Calculated properties

NaFeGe2O6 [C2/c] / r2SCAN+rVV10 (remark: not the ground state) / unit cell volume (40 atoms): 462.2 Å³ / volume per atom: 11.56 Å³
MgPtAu2O4 (magnesium platinum gold oxide) [P2/m, no. 10] / r²SCAN / unit cell volume (8 atoms): 102.2 Å³
Hf2Zr2NbS10 [P3m1] / r2SCAN+D3(BJ) / unit cell volume: 326.9 Å³ / number of atoms in the cell: 15
CaPd4In2Ga [R-3m] / r²SCAN / unit cell volume (hexagonal axes, Z = 3): 432.7 Å³
Mg2LaCd3 intermetallic [Amm2, no. 38] / PET-OMat-S (machine-learned potential) / unit cell volume: 303.7 Å³ / number of formula units Z: 2 / volume per atom: 25.31 Å³
LiPbSb [F-43m] / PET-MAD-S 1.6 (machine-learned potential) / unit cell volume (Z = 4): 380.5 Å³
Bi2CoNiO6 (bismuth cobalt nickel oxide) [C2/c, no. 15] / PBE+U / unit cell volume (Z = 4): 471.2 Å³
Ni2AuAg3Pd6In3 [Cm] / GGA-PBEsol / unit cell volume: 480.1 Å³ / number of formula units Z: 2
Sc7Ga2Te2 (scandium gallium telluride) [Imm2, no. 44] / GGA-PBEsol / unit cell volume (Z = 2): 483.3 Å³
YTiS3 [P21/c] / r²SCAN / unit cell volume: 754.8 Å³ / number of atoms in the cell: 40 / volume per atom: 18.87 Å³
Sn4SSe3 [P-1] / r2SCAN+rVV10 (remark: doubtful: the k-mesh, or the interpolation on it, may be too coarse) / unit cell volume (16 atoms): 420.3 Å³
Ru4NiSi5 (ruthenium nickel silicide) [C2/m, no. 12] / r²SCAN / unit cell volume: 243.4 Å³ / number of atoms in the cell: 20 / volume per atom: 12.17 Å³